Calculated properties

At the r2SCAN+U level, cubic V<sub>2</sub>TiO<sub>4</sub> (Fd-3m) (remark: without scattering by spins) shows a r2SCAN+U phonon thermal conductivity in the a direction at room temperature from Boltzmann transport theory of 29.79 W/m-K, a lattice contribution to the thermal conductivity along b at room temperature (Peierls–Boltzmann equation, r2SCAN with a Hubbard U correction) of 29.79 W/m-K, a lattice thermal conductivity along the c axis at room temperature (BTE, r2SCAN+U) of 29.79 W/m-K, a lattice thermal conductivity along the most conductive direction at room temperature (BTE, r2SCAN+U) of 29.79 W/m-K and a κ<sub>l</sub>,avg (300 K, isotopically pure, BTE, r²SCAN+U) of 29.94 W/m-K.

According to r2SCAN+U, monoclinic Ni<sub>3</sub>Ca<sub>2</sub>O<sub>8</sub> (C2/m) has a r2SCAN+U phonon thermal conductivity in the a direction at room temperature from Boltzmann transport theory of 15.19 W/m-K, a lattice contribution to the thermal conductivity along b at room temperature (Peierls–Boltzmann equation, r2SCAN with a Hubbard U correction) of 21.10 W/m-K, a lattice thermal conductivity along the c axis at room temperature (BTE, r2SCAN+U) of 23.46 W/m-K, a lattice thermal conductivity along the most conductive direction at room temperature (BTE, r2SCAN+U) of 23.61 W/m-K, a Λ<sub>50</sub> (r2SCAN+U phonon BTE, 300 K) of 72.4 nm and a κ<sub>l</sub>,avg (300 K, isotopically pure, BTE, r²SCAN+U) of 20.24 W/m-K.

According to r2SCAN+U, orthorhombic Al<sub>2</sub>Fe<sub>2</sub>Sb<sub>2</sub>O<sub>9</sub> (Pbam) (remark: without scattering by spins) has a r2SCAN+U phonon thermal conductivity in the a direction at room temperature from Boltzmann transport theory of 8.33 W/m-K, a lattice contribution to the thermal conductivity along b at room temperature (Peierls–Boltzmann equation, r2SCAN with a Hubbard U correction) of 8.98 W/m-K, a lattice thermal conductivity along the c axis at room temperature (BTE, r2SCAN+U) of 11.66 W/m-K, a lattice thermal conductivity along the most conductive direction at room temperature (BTE, r2SCAN+U) of 11.66 W/m-K and a κ<sub>l</sub>,avg (300 K, isotopically pure, BTE, r²SCAN+U) of 9.72 W/m-K.